Simulation summary

Ge2Sb2Te5 in Cm
functional: MACE-MPA-0 (machine-learned potential)
volume of the unit cell (Z = 2): 584.5 Å³
volume per atom: 32.47 Å³

beta-NaVO3 in Pnma
functional: r2SCAN+rVV10
unit cell volume (Z = 4): 265.0 Å³
volume per atom: 13.25 Å³